DFT results

[r2SCAN meta-GGA] Ni3Si5P (P3m1, #156): E_form = -0.28 eV atom⁻¹
[r2SCAN+D4] HgCH3Cl (P21/m): E_form = -0.30 eV atom⁻¹